Simulation summary

C16H11NO (space group #2) by r2SCAN+rVV10 → electron mass (at 4° from c) 0.73 m_e, electron mass (at 19° from b) 16 m_e
CaZnOS (space group Cmc21) by DFT (r2SCAN) → electron mass (along a) 0.28 m_e, electron mass (along b) 0.30 m_e, electron mass (along c) 0.40 m_e
potassium strontium beryllium chloride K2SrBe2Cl8 (space group #166) by DFT (r2SCAN) → electron mass (in the ab plane) 0.52 m_e, electron mass (along c) 0.65 m_e
Cs2LiAgSe2 (space group Ibam) by r2SCAN+rVV10 → electron mass (along c) 0.26 m_e, electron mass (along a) 0.27 m_e, electron mass (along b) 0.32 m_e
Ra2Ag5CmS6 (space group #12) by DFT (r2SCAN) → electron mass (at 9° from [101]) 0.27 m_e, electron mass (along b) 0.35 m_e, electron mass (at 4° from [10−1]) 0.50 m_e
C10H28Cl2N2O2S2 (space group #2) by r2SCAN+rVV10 → electron mass (at 13° from the normal to the ac plane) 1.2 m_e, electron mass (at 14° from a) 1.9 m_e, electron mass (at 4° from the normal to the ab plane) 5.2 m_e
FeGe2O4 (space group #91) by r2SCAN+U → electron mass (in the ab plane) 0.69 m_e, electron mass (along c) 1.1 m_e
AgNO3 (space group #18) by DFT (r2SCAN) → electron mass (along c) 1.6 m_e, electron mass (along a) 2.8 m_e, electron mass (along b) 4.0 m_e
Tl(NO3)3·3H2O (space group #148) by r2SCAN+rVV10 → electron mass (in the ab plane) 1.2 m_e, electron mass (along c) 1.6 m_e
thallium plutonium oxide TlPu2O6 (space group #162) by DFT (r2SCAN) → electron mass (in the ab plane) 1.8 m_e, electron mass (along c) 2.7 m_e
Li2LaYSe4 (space group P2/m) by DFT (r2SCAN) → electron mass (at 9° from c) 0.46 m_e, electron mass (along b) 0.55 m_e, electron mass (at 9° from the normal to the bc plane) 0.64 m_e
IrSi3P3 (space group #1) by DFT (r2SCAN) → electron mass (at 19° from [1−1−1]) 0.27 m_e, electron mass (at 3° from [1−11]) 0.37 m_e, electron mass (at 18° from [110]) 1.9 m_e
rubidium lead oxide Rb4PbO4 (space group #2) by DFT (r2SCAN) → electron mass (at 29° from [1−10]) 0.52 m_e, electron mass (at 19° from [1−1−1]) 0.54 m_e, electron mass (at 19° from [110]) 0.55 m_e
francium calcium hydride Fr3Ca2H7 (space group #139) by DFT (r2SCAN) → electron mass (in the ab plane) 0.41 m_e
lithium carbide Li2C2 (space group #71) by DFT (r2SCAN) → electron mass (along b) 0.48 m_e, electron mass (along c) 0.52 m_e, electron mass (along a) 1.2 m_e
MgSiF6 (space group R-3) by DFT (r2SCAN) → electron mass (in the ab plane) 0.57 m_e, electron mass (along c) 0.56 m_e
K5Zr2F13 (space group C2/m) by DFT (r2SCAN) → electron mass (at 3° from c) 5.3 m_e, electron mass (along b) 19 m_e, electron mass (at 3° from the normal to the bc plane) 22 m_e
titanite (TiCaSiO5) (space group #15) by DFT (r2SCAN) → electron mass (at 4° from c) 0.77 m_e, electron mass (at 4° from the normal to the bc plane) 8.1 m_e, electron mass (along b) 8.6 m_e
GaTaP2O12S (space group #9) by DFT (r2SCAN) → electron mass (along c) 2.6 m_e, electron mass (along b) 4.0 m_e, electron mass (normal to the bc plane) 39 m_e
indium tin sulfide InSnS2 (space group #2) by r2SCAN+rVV10 → electron mass (at 18° from [111]) 0.33 m_e, electron mass (at 23° from the normal to the ac plane) 2.1 m_e, electron mass (at 21° from [10−1]) 2.4 m_e
gadolinium oxide Gd2O3 (space group #167) by DFT (r2SCAN) → electron mass (in the ab plane) 0.76 m_e, electron mass (along c) 0.51 m_e
beta-CrHgO4 by DFT (r2SCAN) → electron mass (along c) 0.86 m_e, electron mass (along b) 1.7 m_e, electron mass (along a) 7.1 m_e